Calculated properties

Pt$_4$SrY [F$\bar{4}$3m, No. 216]
functional: DFT-r2SCAN
cell volume: 461.5 Å³
number of formula units Z: 4

Cr$_3$N [P$\bar{6}$m2, No. 187]
functional: DFT-PBEsol
cell volume: 38.94 Å³
number of formula units Z: 1